crystal & symmetry & method & average partial charge on cesium by Bader partitioning [e] & average partial charge on silver by Bader partitioning [e] & average partial charge on thorium by Bader partitioning [e] & average partial charge on selenium by Bader partitioning [e] \\
\hline
CsAgThSe3 & Cmcm & r²SCAN+rVV10 & 0.80 & 0.16 & 2.23 & -1.06 \\